Calculated properties

Ru2Si (Pnma)
functional: DFT (r2SCAN)
magnetization M: 0.0 Bohr magnetons per atom

Rb3Tl3CrCl8 (C2/m)
functional: r²SCAN+U+rVV10
magnetization M: 0.3 Bohr magnetons per atom

Sc6NiP2 (P-62m)
functional: DFT (r2SCAN)
magnetization M: 0.5 Bohr magnetons per atom

RhNi3(0001) slab (P63/mmc), 4.1 Å film
functional: v2-sregTM
magnetization M: 0.9 Bohr magnetons per atom

K6O3F (P21/m)
functional: DFT (r2SCAN)
magnetization M: 0.1 Bohr magnetons per atom

RuWO5 (I4mm)
functional: r²SCAN+SOC
magnetization M: 0.2 Bohr magnetons per atom

C12H11Cl3CoN6 (P-1)
functional: r²SCAN+D3(BJ)
magnetization M: 0.1 Bohr magnetons per atom

V2RuAg (P4/nmm)
functional: DFT (r2SCAN)
magnetization M: 0.0 Bohr magnetons per atom